rhombohedral Li₃FeCuH₆ [R-3m]
functional: r²SCAN shifted to the HSE06 gap
refractive index at 589 nm (E ⊥ c): 2.07
RI at 589 nm (along c): 2.35

triclinic KMnBr₅ [P-1]
functional: r²SCAN+U+rVV10 shifted to the HSE06 gap
RI at 589 nm (16° from the c axis): 2.34
real part of the refractive index at 589 nm with the electric field 54° off the a axis: 2.69
n (λ = 589 nm, E at 26° to b): 2.90

orthorhombic RbZnPuF₆ [Imma]
functional: r²SCAN shifted to the HSE06 gap
n_a(589 nm): 1.51
refractive index along the b axis at 589 nm: 1.52
RI at 589 nm (along c): 1.50

monoclinic CsAc(HF₂)₂F₂ [C2/c]
functional: r²SCAN shifted to the HSE06 gap
refractive index nearly perpendicular to (100) at a wavelength of 589 nm: 1.49
refractive index along the b axis at 589 nm: 1.52
RI at 589 nm (7° from the c axis): 1.53